Computed values

At the r2SCAN level, Cu6Sc2Ge (C2/m) shows a cell volume of 258.2 Å³, a number of formula units Z of 2 and a volume per atom of 14.35 Å³.